Calculated properties

Crystal	Space group	Theory	Result
monoclinic ScVO<sub>2</sub>(SeO<sub>3</sub>)<sub>2</sub>	P2<sub>1</sub>/c	r²SCAN	high-frequency relative permittivity 3.89; ionic dielectric constant ε<sub>ion</sub> 8.38; refractive index (RI) 1.97; birefringence 0.100; reflectivity below the band gap 0.107; high-frequency polarizability α<sub>∞</sub> 19.1 Å³ per formula unit
monoclinic SeS<sub>2</sub>	C2	r2SCAN and r2SCAN+rVV10	high-frequency relative permittivity 6.53; ionic dielectric constant ε<sub>ion</sub> 0.32; refractive index (RI) 2.56; birefringence 0.902; reflectivity below the band gap 0.191; high-frequency polarizability α<sub>∞</sub> 11.8 Å³ per formula unit
orthorhombic RbBaPS<sub>4</sub>	Pnma	HSE06	high-frequency relative permittivity 3.82; refractive index (RI) 1.95; birefringence 0.052; reflectivity below the band gap 0.104; high-frequency polarizability α<sub>∞</sub> 22.3 Å³ per formula unit
tetragonal Zr<sub>2</sub>RuPtBi<sub>2</sub>	I-42d	r²SCAN	high-frequency relative permittivity 19.1; ionic dielectric constant ε<sub>ion</sub> 7.98; refractive index (RI) 4.37; birefringence 0.000; reflectivity below the band gap 0.394; high-frequency polarizability α<sub>∞</sub> 27.5 Å³ per formula unit